Computed values

A missing O atom in AgMoO6P (P2_1/c, #14) (Wyckoff position 4e (0.04, 0.16, 0.76), at the chemical potential limit most favorable to the defect) was studied in r2SCAN with HSE06 band edges, where its E_form (E_F at midgap) equals 1.15 eV.